crystal & space group & system & method & remark & result & expt. \\
\hline
Ni15CuAl4 & P4/mmm & - & r2SCAN meta-GGA & - & formation enthalpy -0.32 eV/atom & - \\
Ca2NiPd4As3 & P-4m2, No. 115 & - & r2SCAN meta-GGA & - & formation enthalpy -0.68 eV/atom & - \\
tetragonal Si3Ge(110) [diamond structure (100)] deposited on orthorhombic AgCuS(010) & - & - & r2SCAN+rVV10 & - & shortest nearest-neighbor distance across the interface 2.20 Å; interface dipole Δ -0.521 eV & - \\
bcc elemental potassium & - & - & GGA-PBEsol & doubtful & unit-cell parameter a 5.149 Å; mean nearest-neighbour (NN) spacing 4.459 Å & a = 5.247 Å (bcc) \\
ordered K0.25Na0.75CdF3 & Im-3, No. 204 & - & r2SCAN meta-GGA & - & number of 3p electrons per potassium atom in filled states 6.0; centre of gravity of the occupied K 3p states with respect to the top of the valence band -10.63 eV; number of 4d electrons per cadmium atom in filled states 9.9; centre of gravity of the occupied Cd 4d states with respect to the top of the valence band -4.99 eV; number of 2p electrons per fluorine atom in filled states 5.8; centre of gravity of the occupied F 2p states with respect to the top of the valence band -1.89 eV & - \\
Fr2CuAgTiS4 & C222, No. 21 & -1% uniaxial strain along [010] & GGA-PBEsol & - & average volume per atom 25.9 Å^3/atom & - \\
Mn2CoPd2 & I4/mmm, No. 139 & transition: Néel & r2SCAN linear response, Monte Carlo & - & Néel temperature from linear-response theory 455 K & - \\
Au2ZnSnSeTe3 & Cm & - & PET-OMAD-S (machine-learned potential) & without LO-TO splitting & highest optical phonon frequency at Γ 187 cm⁻¹ & - \\
LaMg2TaN4 & Pmn21, No. 31 & - & r2SCAN meta-GGA & signs depend on the cell's orientation & d15 1.8 pC/N; d24 13.6 pC/N; d31 6.5 pC/N; d32 5.7 pC/N; d33 -13.0 pC/N & - \\
LiAg3Ir2O6 & C2/m, No. 12 & - & r2SCAN meta-GGA & - & absorptive part of the interband relative permittivity at 3 eV 6.5; absorptive part of the interband relative permittivity at 5 eV 5.3 & - \\
ordered Hg0.2Zn0.8Se0.4Te0.6 & R3m, No. 160 & +1.2% uniaxial strain along [11-20] & r2SCAN meta-GGA & without LO-TO splitting & highest optical phonon frequency at Γ 218 cm⁻¹ & - \\
Si2ON2 & Cmc21 & electrons & r2SCAN+SOC & - & peak relaxation-time-normalized power factor at 300 K 2.8 ×10¹⁰ W/(m K² s); peak relaxation-time-normalized power factor at 600 K 7.8 ×10¹⁰ W/(m K² s); peak relaxation-time-normalized power factor at 900 K 14 ×10¹⁰ W/(m K² s) & - \\
MgLi2SiS4 & P1, No. 1 & - & B3LYP & - & optical transition energy (median) 8.226 eV & - \\
Nb2MnPt3 & Cmmm, No. 65 & - & r2SCAN meta-GGA & - & ρλ product along the least favorable axis 24.7 ×10⁻¹⁶ Ω m² & - \\
LuRu & Pm-3m, No. 221 & - & r2SCAN meta-GGA & - & shear modulus 56.7 GPa; tensile modulus 149 GPa; Poisson's ratio ν 0.32; ρ 12.6 g/cc; hydrostatic bulk modulus 136 GPa; universal anisotropy index (5G_V/GR + KV/KR − 6) 0.35 & - \\
PbAc2NiO6 & C2/m, No. 12 & - & r2SCAN+U & - & mh* normal to the bc plane 0.69 m₀; hole effective mass along the c axis 1.2 m₀; m*h,b 1.2 m₀ & - \\
MgCdZnO3 & P3m1, No. 156 & -1% biaxial strain in the (0001) plane & r2SCAN meta-GGA & - & unit-cell parameter a 3.284 Å; unit-cell parameter c 8.412 Å; ρ 5.285 g/cc; mean nearest-neighbour (NN) spacing 1.993 Å; shortest Cd–neighbor distance in the first coordination shell 2.163 Å; maximum distance from Cd to its first-shell neighbors 2.196 Å & - \\
Ca3AgZn3 & C2/m, No. 12 & - & r2SCAN meta-GGA & - & electric field gradient Vzz at Ag 2.68 ×10²¹ V/m²; η of the EFG at Ag 0.94 & - \\
V11Pt & Immm, No. 71 & - & r2SCAN meta-GGA & - & number of 3d electrons per vanadium atom in filled states 4.0; mean energy of the filled vanadium 3d states measured from the Fermi level -1.41 eV; number of 5d electrons per platinum atom in filled states 8.8; mean energy of the filled platinum 5d states measured from the Fermi level -4.77 eV & - \\
K2Ag4S3 & C2/m, No. 12 & Fe substitutional on Ag (FeAg), site 4i at 0.49 0 0.62 & HSE06 hybrid DFT & further charges may be stable & trap level Et − Ev (+/2+) 0.11 eV; trap depth Ec − Et (+/2+) 0.76 eV & - \\
Ba2Al3Si2 & C2/m, No. 12 & - & r2SCAN meta-GGA & - & absorptive part of the interband relative permittivity at 3 eV 17; absorptive part of the interband relative permittivity at 5 eV 6.3 & - \\
YRhAu2 & I-4m2 & - & r2SCAN meta-GGA & - & electric field gradient Vzz at Y -2.64 ×10²¹ V/m²; η of the EFG at Y 0.00; electric field gradient Vzz at Rh 7.48 ×10²¹ V/m²; η of the EFG at Rh 0.00 & - \\
FeTa2F12 & P-1, No. 2 & - & r2SCAN+U+rVV10 & - & energy cost of exfoliation per unit area (ΔE_exf) 17.5 meV/Å²; exfoliation energy per atom 28 meV atom⁻¹; ionisation energy I of the free-standing layer 7.08 eV & - \\
Fe2CoNiN & P4/mmm, No. 123 & - & r2SCAN meta-GGA & - & real part of the dielectric constant at a wavelength of 633 nm -0.08; imaginary dielectric function ε2(633 nm) 17 & - \\